First-principles data

- SrCaSn2Cl8 (P-1): r²SCAN+rVV10 first-neighbor distance r(Sn–Cl) 2.62 Å, first-neighbor distance r(Ca–Cl) 2.74 Å, first-neighbor distance r(Sr–Cl) 2.87 Å
- C8H16CuN8Ni (P-1): r²SCAN+rVV10 first-neighbor distance r(N–H) 1.02 Å, first-neighbor distance r(C–H) 1.09 Å, first-neighbor distance r(C–N) 1.17 Å, first-neighbor distance r(Ni–C) 1.83 Å, first-neighbor distance r(Cu–N) 2.02 Å
- C16H22N4NiO10S2 (No. 2): r²SCAN+rVV10 first-neighbor distance r(N–Ni) 2.04 Å
- Ta3C2 (No. 166): r²SCAN first-neighbor distance r(Ta–C) 2.18 Å
- CuGeSe3 (No. 12): r²SCAN+rVV10 first-neighbor distance r(Ge–Se) 2.37 Å, first-neighbor distance r(Cu–Se) 2.41 Å
- Sc6SbAs2Se3 (No. 12): r²SCAN first-neighbor distance r(Sc–As) 2.68 Å, first-neighbor distance r(Sc–Se) 2.71 Å, first-neighbor distance r(Sc–Sb) 2.84 Å
- RbTlPuCl6 (Cc): r²SCAN+U first-neighbor distance r(Pu–Cl) 2.60 Å, first-neighbor distance r(Tl–Cl) 3.28 Å, first-neighbor distance r(Rb–Cl) 3.33 Å
- Sc3Sb2O2 (No. 12): r²SCAN first-neighbor distance r(Sc–O) 2.06 Å, first-neighbor distance r(Sc–Sb) 2.94 Å
- C10H7FN2O2 (No. 4): r²SCAN+rVV10 first-neighbor distance r(H–N) 1.02 Å, first-neighbor distance r(C–H) 1.08 Å, first-neighbor distance r(C–O) 1.22 Å, NN C–C separation 1.35 Å, first-neighbor distance r(C–F) 1.35 Å
- Y3ZrSb5 (P63/mcm): r²SCAN+rVV10 first-neighbor distance r(Zr–Sb) 2.94 Å, NN Sb–Sb separation 3.10 Å, first-neighbor distance r(Y–Sb) 3.16 Å
- Cu5Mn2O10 (No. 2): r²SCAN+U first-neighbor distance r(Mn–O) 1.64 Å, first-neighbor distance r(Cu–O) 1.89 Å
- Ti4AsN3 (P63/mmc): r²SCAN first-neighbor distance r(Ti–N) 2.10 Å, first-neighbor distance r(Ti–As) 2.58 Å